First-principles data

Within r2SCAN+rVV10, NdBr2F (R3m) is found to have a distance to the next valence band of 0.17 eV. Al5Co4Ti (P4/mmm) was studied in r²SCAN, where its formation energy equals -0.51 eV/atom. Within r²SCAN, chromium(III) nitride (I4_1md) is found to have a reflectance (450 nm) of 47 %, a reflectance (550 nm) of 50 %, a reflectance (633 nm) of 49 % and a reflectance (650 nm) of 49 %. Within HSE06+SOC, hole transport in ordered ZrSe0.5S1.5 (Pmn2_1) is found to have a Seebeck coefficient at 900 K (doping 1e+18 per cm³) of 680 μV/K, a Seebeck coefficient at 900 K (doping 1e+19 per cm³) of 484 μV/K, a Seebeck coefficient at 900 K (doping 1e+20 per cm³) of 291 μV/K and a Seebeck coefficient at 900 K (doping 1e+21 per cm³) of 120 μV/K.